DFT results

[the study of adsorption in HSE06 (starting from r2SCAN+rVV10's structures)] RhAsSe [Pbca], (001) surface: oxygen adsorption energy calculated with the HSE06 hybrid functional = 2.12 eV